Crystal; Symmetry; Theory; Result
SrY₂Te₄; P2/m; PET-OMAD-S (machine-learned potential); bulk modulus 31 GPa
Li₄NCl; R3̄m; r2SCAN meta-GGA; ⟨ħω_LO⟩ 58 meV
Hf₂FeCoIr₂Al₂; P4̄m2; r2SCAN meta-GGA; "DOS at the Fermi level (SOC included) 0.13 per eV per atom; atomization energy per atom with SOC 5.95 eV/atom"
CaAu; Cmcm; r2SCAN meta-GGA; "optical reflectivity R at 450 nm 40 %; optical reflectivity R at 550 nm 40 %; optical reflectivity R at 633 nm 62 %; optical reflectivity R at 650 nm 63 %"
Li₃Fe₂(AsO₄)₃; P2₁/c; r2SCAN+U; "VB effective density of states at room temperature 6.1e+20 cm^-3; VB1–VB2 splitting in the spin channel of the VBM 0.00 eV; separation of the valence-band edges of the two spin channels 0.06 eV"
C₃H₄AgN₃; Pna2₁; r2SCAN+rVV10; "electron mass parallel to the a-axis 0.59 mₑ; conduction-band effective mass along b 0.96 mₑ; electron effective mass along c 4.3 mₑ"
TiW; Pmmn; r2SCAN meta-GGA; "absorption cross section per particle volume (C_abs/V) for a small sphere immersed in water, 400 to 700 nm 12 μm²/μm³; absorption cross section per particle volume (C_abs/V) for a small sphere immersed in water, 700 to 1350 nm 4.4 μm²/μm³"
beta-V₃S; -; r2SCAN meta-GGA; bulk modulus 215 GPa